DFT results

At the r2SCANh level, MgCdS2 (No. 122) shows a cell volume V (16 atoms) of 381.9 Å³ and a volume per atom of 23.87 Å³.
According to PBE+D3(BJ), antimony(III) sulfide (No. 166) has a cell volume V (hexagonal axes) of 354.1 Å³ and a number of formula units Z of 3.
At the r²SCAN level, BaCu2Ge (No. 166) shows a cell volume V (hexagonal axes, 12 atoms) of 264.1 Å³.
At the PBE level, hexagonal close-packed palladium shows a cell volume V (2 atoms) of 30.73 Å³ and a volume per atom of 15.37 Å³.
According to r2SCAN+U, Mn(HPO3)(HPO4) (No. 1) has a cell volume V of 130.7 Å³, a number of formula units Z of 1 and a volume per atom of 10.89 Å³.
At the HSE06 level, Mg10N4SeS3 (No. 1) shows a cell volume V of 271.4 Å³, a number of formula units Z of 1 and a volume per atom of 15.08 Å³.
According to PBE, FeScSbO6 (No. 102) has a cell volume V (18 atoms) of 200.3 Å³.
According to WC, Nb2Zr4B3C (No. 5) has a cell volume V (20 atoms) of 307.4 Å³.
At the r2SCAN+D4 level, PtTe4 (R-3m) shows a cell volume V (hexagonal axes) of 402.1 Å³ and a number of atoms in the cell of 15.
According to PBEsol, Co2ZnGe (Fm-3m) has a cell volume V (Z = 4) of 181.8 Å³ and a volume per atom of 11.36 Å³.
At the r2SCAN+rVV10 level, Rb2Ag2SnCl6 (No. 12) shows a cell volume V (Z = 2) of 655.6 Å³ and a volume per atom of 29.80 Å³.
At the HSE06 level, CuSCN (Pbca) shows a cell volume V (32 atoms) of 544.3 Å³.
At the PBEsol level, ScInN2 (No. 12) shows a cell volume V of 190.0 Å³ and a number of formula units Z of 4.
At the PBEsol level, PtAgNi2Al4 (Amm2) shows a cell volume V (Z = 2) of 214.6 Å³ and a volume per atom of 13.41 Å³.
At the HSE06+D3 level, CaSnSiO5 (No. 15) shows a cell volume V (Z = 4) of 383.0 Å³.
According to PBEsol, rubidium triiodide (No. 139) has a cell volume V of 326.7 Å³, a number of formula units Z of 2 and a volume per atom of 40.84 Å³.
At the PBE level, α-LiAlO2 (R-3m) shows a cell volume V (hexagonal axes, Z = 3) of 99.14 Å³.
According to r²SCAN, Ca3PtAl3Ge2 (P-62m) has a cell volume V (9 atoms) of 182.0 Å³ and a volume per atom of 20.22 Å³.
At the PBE level, AgSbHf2O6 (No. 146) shows a cell volume V (hexagonal axes, 30 atoms) of 474.9 Å³.
According to MACE-MPA-0 (machine-learned potential), TaRuCoAl (No. 216) has a cell volume V of 223.8 Å³ and a number of atoms in the cell of 16.
According to rev-vdW-DF2, tungsten sulfoselenide (No. 8) has a cell volume V (Z = 4) of 235.1 Å³.
According to LDA, HfTi2C3 (I4/mmm) has a cell volume V (Z = 2) of 125.9 Å³ and a volume per atom of 10.49 Å³.
At the MS2 level, Rb(H2SeO3)(HSeO3) (No. 19) shows a cell volume V (Z = 4) of 682.6 Å³ and a volume per atom of 14.22 Å³.
At the r²SCAN level, La2MgNiO6 (No. 148) shows a cell volume V (hexagonal axes, 30 atoms) of 342.0 Å³ and a volume per atom of 11.40 Å³.
At the revPBE+D3(BJ) level, Na4BrCl3 (No. 221) shows a cell volume V of 182.9 Å³ and a number of atoms in the cell of 8.
According to r²SCAN, ZrRuIr2 (No. 123) has a cell volume V (Z = 1) of 61.79 Å³.
At the r²SCAN level, La2AgGaS5 (Cmc21) shows a cell volume V of 799.9 Å³, a number of formula units Z of 4 and a volume per atom of 22.22 Å³.
According to rev-vdW-DF2, K2CuCl3 (Cmcm) has a cell volume V of 596.2 Å³ and a number of atoms in the cell of 24.
According to r2SCAN+rVV10, Cu3VTeS3 (No. 160) has a cell volume V (hexagonal axes) of 488.4 Å³, a number of atoms in the cell of 24 and a volume per atom of 20.35 Å³.
According to MACE-MPA-0 (machine-learned potential), YAl2BO6 (R32) has a cell volume V (hexagonal axes, Z = 3) of 291.9 Å³.
According to LAK, ZrRu2Si (Fm-3m) has a cell volume V (Z = 4) of 243.4 Å³.
According to r2SCAN+rVV10, Tl2TiF6 (No. 225) has a cell volume V (Z = 4) of 603.7 Å³.